According to r2SCAN+rVV10, Ba3InLaS6 (R-3c) has a Ba 5p PDOS per atom integrated over occupied states of 6.0, a DOS-weighted average of E − E_VBM over occupied Ba 5p states of -11.73 eV, a La 5d PDOS per atom integrated over occupied states of 1.8, a La 4f PDOS per atom integrated over occupied states of 0.2, a DOS-weighted average of E − E_VBM over occupied La 4f states of -0.88 eV and an In 5s PDOS per atom integrated over occupied states of 0.9.
According to DFT-r2SCAN, SnTi12Zn3 (Pmmm) has a Ti 3d PDOS per atom integrated over occupied states of 3.0, a barycentre of the filled part of the Ti 3d band referenced to the Fermi energy of -1.22 eV, a Zn 3d PDOS per atom integrated over occupied states of 9.9, a barycentre of the filled part of the Zn 3d band referenced to the Fermi energy of -7.13 eV, a Sn 5s PDOS per atom integrated over occupied states of 1.3 and a barycentre of the filled part of the Sn 5s band referenced to the Fermi energy of -8.51 eV.
At the DFT-r2SCAN level, Pb5O4(SO4) (P21/c) shows an O 2p PDOS per atom integrated over occupied states of 4.9 and a DOS-weighted average of E − E_VBM over occupied O 2p states of -2.79 eV.
According to DFT-r2SCAN, BaInZn (P-6m2) has an In 5p PDOS per atom integrated over occupied states of 3.2 and a barycentre of the filled part of the In 5p band referenced to the Fermi energy of -1.45 eV.